1. triclinic CuGe12Si16P3 [No. 1]: r2SCAN with spin–orbit coupling SOC-induced valence-band spin splitting 0.00 meV, valence-band spin-splitting coefficient α 0.25 eV Å, CB spin splitting 0.00 meV
2. tetragonal Mg2ZrIn4Sn [No. 139], 119Sn Mössbauer spectroscopy: r2SCAN tin isomer shift referenced to SnO2 or CaSnO3 2.86 mm/s, QS(Sn) -0.18 mm/s, EFG tensor eigenvalue V_zz for Sn 2.19 ×10²¹ V/m², electric field gradient asymmetry η at the tin nucleus 0.00
3. Ba3MnFe2O8 [P-3m1]: r2SCAN+U shifted to the HSE06 gap static refractive index n(0) 2.33, high-frequency dielectric constant ε_∞ 5.42, refractive index at a wavelength of 589 nm 2.70, long-wavelength refractive-index anisotropy 0.123, birefringence at 589 nm 0.142, E_onset (direct absorption, α = 1/μm) 2.60 eV
4. triclinic C34H31NO2 [No. 1]: r2SCAN+rVV10 shifted to the HSE06 gap E_onset (direct absorption, α = 1/μm) 4.93 eV, calculated absorption edge offset above E_g 0.02 eV, E_onset (direct absorption, α = 10/μm) 5.19 eV, direct absorption coefficient at 589 nm 0.00 per μm, ideal solar cell efficiency for a 0.5 μm thick absorber with direct absorption only 0.0 %
5. cubic Sc2NiAu [No. 225]: r2SCAN DOS at E_F with SOC 0.66 per eV per atom
6. triclinic CoP2O7 [No. 2]: r2SCAN+U bulk modulus 23.8 GPa
7. CaCoP2O7 [P-1]: r2SCAN+U stiffness coefficient c11 78.5 GPa, stiffness coefficient c12 50.6 GPa, stiffness coefficient c13 70.0 GPa, stiffness coefficient c22 191 GPa, stiffness coefficient c23 51.2 GPa, stiffness coefficient c33 164 GPa
8. triclinic AgH2As3O9 [No. 2]: r2SCAN n(Ag 4d) per atom summed over filled states 9.9, Ag 4d-band center vs. VBM (occupied states) -1.01 eV, n(H 1s) per atom summed over filled states 0.3, H 1s-band center vs. VBM (occupied states) -8.33 eV, n(As 4s) per atom summed over filled states 0.6, As 4s-band center vs. VBM (occupied states) -11.11 eV
9. monoclinic Ti7In3 [No. 12]: r2SCAN mean atomic volume 18.5 Å3/atom
10. monoclinic MgPdSn3 [No. 12]: r2SCAN DOS at E_F with SOC 0.32 per eV per atom
11. Zr3Al3Si2 [P-62m]: r2SCAN magnitude of the Al quadrupole coupling constant 4.88 MHz, Al NQR frequency ν_NQR (highest line) 1.45 MHz, EFG tensor eigenvalue V_zz for Si -1.53 ×10²¹ V/m², electric field gradient asymmetry η at the silicon nucleus 0.00
12. hexagonal HfZr5Se6 [No. 189]: r2SCAN+D3(BJ) density of states N(E) averaged over approximately E_F ± 0.4 eV 0.396 states/eV per atom
13. orthorhombic ordered Mg0.2Hg0.4Zn0.4Se [No. 20]: LDA direction-averaged hole mass m_h (harmonic mean) 0.115 m_e
14. orthorhombic Ni5RuZn6 [No. 65]: r2SCAN nickel 3d density of states at the Fermi energy per eV per nickel atom 0.36, ruthenium 4d density of states at the Fermi energy per eV per ruthenium atom 0.70, zinc 3d density of states at the Fermi energy per eV per zinc atom 0.013
15. monoclinic La2PtSn3 [No. 8]: r2SCAN n(La 5d) per atom summed over filled states 2.2, lanthanum 5d band centre (filled states only, Fermi level at zero) -2.17 eV, n(La 4f) per atom summed over filled states 0.2, lanthanum 4f band centre (filled states only, Fermi level at zero) -1.59 eV, n(Pt 5d) per atom summed over filled states 9.0, platinum 5d band centre (filled states only, Fermi level at zero) -3.43 eV
16. monoclinic AgBi2Se3Cl [No. 11], vanadium dopant on a Bi site, Wyckoff 2e, x = 0.53, y = 0.25, z = 0.34: r2SCAN+rVV10 with HSE06 band edges (+1/+2) double donor level above the valence band 0.18 eV, (+1/+2) double donor level below the conduction band 0.93 eV, (0/+1) donor level above the valence band 0.48 eV, (0/+1) donor level below the conduction band 0.62 eV, (-1/0) acceptor level above the valence band 0.71 eV, (-1/0) acceptor level below the conduction band 0.40 eV
17. Cd3HgS4 [Amm2], -1.5% biaxial strain in the (010) plane: HSE06+BSE median photon energy of the optical transitions 4.671 eV
18. Au3In2Ga2 [C2/m]: r2SCAN calculated E_g (with SOC) 0.00 eV
19. ScPd5B [P4/mmm]: r2SCAN worst-axis ρ_0λ 18.8 ×10⁻¹⁶ Ω m²
20. Sr2FeAl3O8 [P21]: HSE06 high-frequency dielectric constant ε_∞ 2.89, RI 1.70, double refraction 0.023, sub-bandgap reflectance 0.067, α_el 18.2 Å³ per formula unit
21. monoclinic La6AlTe5 [No. 12]: r2SCAN+rVV10 plasma frequency ω_p 3.23 eV, RMS Fermi velocity 5.23 ×10⁵ m/s, ρ_0λ product 25.3 ×10⁻¹⁶ Ω m², plasma frequency along the direction where it is lowest 3.15 eV, highest plasma frequency ω_p in any direction 3.32 eV, resistivity–mean free path product along the best axis 24.1 ×10⁻¹⁶ Ω m²
22. tetragonal Mg3TiAg4 [No. 123]: LDA calculated bandgap 0.00 eV
23. monoclinic Sr3Ta2O8 [No. 15], valence-band holes: r2SCAN with spin–orbit coupling (remark: The holes are so heavy that they may hop rather than move in bands, which the calculation assumes) thermopower S with 1e+18 carriers/cm³ at 300 K 745 μV K⁻¹, thermopower S with 1e+19 carriers/cm³ at 300 K 547 μV K⁻¹, thermopower S with 1e+20 carriers/cm³ at 300 K 348 μV K⁻¹, thermopower S with 1e+21 carriers/cm³ at 300 K 142 μV K⁻¹
24. SnTe [Pnma], at 300 K: r2SCAN+rVV10 lattice thermal conductivity κ_L in the a direction 0.68 W/(m·K), lattice thermal conductivity κ_l in the b direction 2.1 W/(m·K), κ_L along c 1.3 W/(m·K) [measured: SnTe (Fm-3m): thermal conductivity = 9.1 W/(m K) (300 K)]
25. orthorhombic Sc3Rh3Fe2CoCd3 [No. 44]: PBEsol average distance from Co to its 8 nearest neighbors 2.681 angstrom
26. LaCuAl2Ga [I4mm], +1.5% biaxial strain in the (001) plane: PBEsol (remark: without LO-TO splitting) top zone-centre optical mode 297 1/cm
27. monoclinic Rb2Tl2CdF6 [No. 12]: r2SCAN average electron effective mass 0.55 m_e
28. tetragonal Sc2MgSnC [No. 123]: HSE06 calculated bandgap 0.00 eV
29. (130) orthorhombic tin monosulfide surface [No. 36], outermost layer S, subsurface Sn: r2SCAN+rVV10 outward displacement of the outermost S atoms relative to the slab centre -0.04 angstrom
30. monoclinic Cu2SiTe3 [No. 9], Cu_i center: r2SCAN+rVV10 with HSE06 band edges (remark: further charges may be stable) zero-phonon line for hole capture in charge state -1 0.72 eV, structural relaxation energy after a defect of charge -1 captures a hole 0.20 eV, peak emission energy E_em for hole capture at charge -1 (if radiative) 0.52 eV
31. monoclinic Li2In2GeS6 [No. 9]: revPBE E_form -0.74 eV/atom
32. γ-Sr2GeSe4, Ni_Ge center: r2SCAN+rVV10 with HSE06 band edges number of unpaired electrons in the +2 charge state 0.00, number of unpaired electrons in the +1 charge state 1, number of unpaired electrons in the 0 charge state 2, number of unpaired electrons in the -1 charge state 3, number of unpaired electrons in the -2 charge state 2